Simulation summary

Within r2SCAN+D3(BJ), orthorhombic Hf4O4TeS3 (space group Amm2) (remark: doubtful) is found to have a mean electron effective mass of 0.38 electron masses.

Within r2SCAN+rVV10, tetragonal Sn4GeTe5 (space group I4) is found to have a mean electron effective mass of 0.19 electron masses.

Within r2SCAN, orthorhombic CaAg2GeS4 (space group I222) is found to have a mean electron effective mass of 0.27 electron masses.

monoclinic Sr2HfCl8 (space group C2/m) was studied in r2SCAN+rVV10, where its mean electron effective mass equals 4.50 electron masses.

Within AM05, orthorhombic Zr2N2Te (space group Immm) (remark: doubtful: the gap is so narrow that the bands may be inverted) is found to have a mean electron effective mass of 0.30 electron masses.

Within vdW-DF-C09, rhombohedral YAlCO (space group R-3m) (-2.4% axial strain along [11-20] at fixed cross-section) is found to have a mean electron effective mass of 0.36 electron masses.

Within r2SCAN, orthorhombic Na2CuH3 (space group Cmce) is found to have a mean electron effective mass of 0.77 electron masses.

Within r2SCAN+U+rVV10, Tl3Cd2MnCl9 (space group P-3m1) is found to have a mean electron effective mass of 0.33 electron masses.